DFT results

PET-OMAD-S (machine-learned potential) run on Pb2SnS2Te (space group No. 164) finished: elastic constant C44 = 45.79 GPa, Poisson's ratio (Hill average) = 0.282, longitudinal speed of sound in a polycrystal = 3.428 km/s, transverse speed of sound in a polycrystal = 1.890 km/s, elastic Debye temperature = 208.1 K
r²SCAN run on ZnPdF6 (space group No. 148) finished: elastic constant (C11) = 69.0 GPa, elastic constant (C12) = 7.2 GPa, elastic constant (C13) = 39.3 GPa, elastic constant (C33) = 101 GPa, elastic constant (C44) = 46.9 GPa, elastic constant (C14) = -19.7 GPa